## Ba2Cu6P5 (space group I4/mmm)
DFT (r2SCAN) results
wavelength at the reflectance minimum: 510 nm
reflectance at the dip: 17 %